{"compound": "Fe3B7O13I", "space_group": "R3c", "method": "r²SCAN+U", "crystal density [g/cc]": 4.16, "energy above the convex hull of competing phases [meV/atom]": -47}
{"compound": "a-Se0.47Te0.39P0.14", "method": "r²SCAN+rVV10", "remark": "a learned potential made the glass", "volumetric mass density [g/cc]": 4.75}
{"compound": "KCuSe4", "space_group": "P213", "method": "DFT (r2SCAN)", "crystal density [g/cc]": 3.73, "energy above the convex hull of competing phases [meV/atom]": 70, "cohesive energy [eV atom⁻¹]": 2.89}
{"compound": "AlCo4Ga2Ge", "space_group": "Pmmm, No. 47", "method": "DFT (r2SCAN)", "remark": "doubtful: two programs disagree under PBEsol", "crystal density [g/cc]": 8.477}
{"compound": "LaMoN3", "space_group": "C2/c", "method": "DFT (r2SCAN)", "crystal density [g/cc]": 5.63, "cohesive energy [eV atom⁻¹]": 5.89}
{"compound": "iridarsenite (As2Ir)", "method": "DFT (r2SCAN)", "crystal density [g/cc]": 10.73, "energy above the convex hull of competing phases [meV/atom]": -115, "cohesive energy [eV atom⁻¹]": 4.84, "observed": "density = 10.86 g/cm³ (300 K)"}
{"compound": "amorphous Si93Ca7 oxynitride with 51% N", "method": "r²SCAN+rVV10", "remark": "a learned potential made the glass", "mass per unit volume [g/cc]": 2.701, "Young's modulus of elasticity [GPa]": 141.693, "average cation coordination": 4.146, "bond length (mean) [Å]": 1.780, "energy of formation ΔE_f [eV atom⁻¹]": -1.920}
{"compound": "spinel MgS4Sc2", "method": "DFT (r2SCAN)", "crystal density [g/cc]": 2.66, "energy above the convex hull of competing phases [meV/atom]": -14, "cohesive energy [eV atom⁻¹]": 5.15}
{"compound": "Pt3Se2", "space_group": "P2_1/m, No. 11", "method": "r²SCAN+rVV10", "crystal density [g/cc]": 13.11, "energy above the convex hull of competing phases [meV/atom]": 91, "cohesive energy [eV atom⁻¹]": 4.99, "total density of states (TDOS) at E_F [per eV per atom]": 0.63}
{"compound": "Fe2Ni3O24P6Sb", "space_group": "R3, No. 146", "method": "r²SCAN+U", "crystal density [g/cc]": 3.79}
{"compound": "Ga2S3", "space_group": "Pbcn", "method": "DFT (PBEsol)", "crystal density [g/cc]": 4.485, "mean distance to the closest neighbouring atom [Å]": 2.390, "cell length a [Å]": 9.007, "lattice constant b [Å]": 6.130, "cell length c [Å]": 6.321, "average S-site bond length (4 nearest neighbors) [Å]": 2.465, "observed": "Ga2S3 (Cc): density = 3.65 g/cm³ (298 K)"}
{"compound": "a-Ge0.5S0.35Te0.15", "method": "r²SCAN+rVV10", "remark": "a learned potential made the glass", "volumetric mass density [g/cc]": 4.33}